monoclinic ordered ZnSnSb<sub>1.5</sub>P<sub>0.5</sub> [C2]
functional: strained cells' levels (r2SCAN, without spin-orbit coupling)
hole deformation potential Ξ<sub>h</sub>: 2.2 eV